Formula	Symmetry	Functional	Result
CaGeSeO6	P312	HSE06 hybrid DFT	electronic dielectric constant 3.26; real part of the refractive index 1.81; linear birefringence 0.165; below-gap reflectance 0.082; electronic contribution to the polarizability 10.7 Å³ per formula unit
BS$_2$F$_3$	C2/c, no. 15	HSE06 hybrid DFT	electronic dielectric constant 2.90; real part of the refractive index 1.70; linear birefringence 0.630; below-gap reflectance 0.068; electronic contribution to the polarizability 10.1 Å³ per formula unit
MnAlO$_3$	P-1, no. 2	HSE06 hybrid DFT	electronic dielectric constant 4.26; real part of the refractive index 2.07; linear birefringence 0.267; below-gap reflectance 0.121; electronic contribution to the polarizability 5.86 Å³ per formula unit
Mg$_2$NiO$_3$	P-3m1, no. 164	HSE06 hybrid DFT	electronic dielectric constant 3.49; real part of the refractive index 1.87; linear birefringence 0.032; below-gap reflectance 0.091; electronic contribution to the polarizability 6.00 Å³ per formula unit
MnSeO$_3$	P2$_1$/c, no. 14	HSE06 hybrid DFT	electronic dielectric constant 3.32; real part of the refractive index 1.82; linear birefringence 0.058; below-gap reflectance 0.085; electronic contribution to the polarizability 7.54 Å³ per formula unit
LaV$_3$O$_9$	C222$_1$, no. 20	r2SCAN meta-GGA	electronic dielectric constant 3.67; ionic dielectric constant 6.87; real part of the refractive index 1.92; linear birefringence 0.127; below-gap reflectance 0.099; electronic contribution to the polarizability 23.6 Å³ per formula unit
Na$_2$CuV$_2$O$_4$F$_6$·2H$_2$O	P2$_1$/c, no. 14	r²SCAN and HSE06	electronic dielectric constant 2.70; ionic dielectric constant 4.91; real part of the refractive index 1.64; linear birefringence 0.178; below-gap reflectance 0.059; electronic contribution to the polarizability 18.8 Å³ per formula unit
LaMgB$_3$O$_7$	Cmme, no. 67	HSE06 hybrid DFT	electronic dielectric constant 3.26; real part of the refractive index 1.81; linear birefringence 0.037; below-gap reflectance 0.083; electronic contribution to the polarizability 11.3 Å³ per formula unit
SrAg$_2$GeSe$_2$S$_2$	C2, no. 5	HSE06 hybrid DFT	electronic dielectric constant 6.19; real part of the refractive index 2.49; linear birefringence 0.243; below-gap reflectance 0.182; electronic contribution to the polarizability 29.3 Å³ per formula unit
BaCaPtO$_3$	C2/m, no. 12	r2SCAN meta-GGA	electronic dielectric constant 5.67; ionic dielectric constant 11.1; real part of the refractive index 2.38; linear birefringence 0.311; below-gap reflectance 0.167; electronic contribution to the polarizability 13.5 Å³ per formula unit
Ca$_3$MnN$_4$	Pnma, no. 62	HSE06 hybrid DFT	electronic dielectric constant 7.00; real part of the refractive index 2.65; linear birefringence 0.429; below-gap reflectance 0.204; electronic contribution to the polarizability 17.0 Å³ per formula unit
Ca2MgMoO6	C2/m	HSE06 hybrid DFT	electronic dielectric constant 4.20; real part of the refractive index 2.05; linear birefringence 0.023; below-gap reflectance 0.119; electronic contribution to the polarizability 14.2 Å³ per formula unit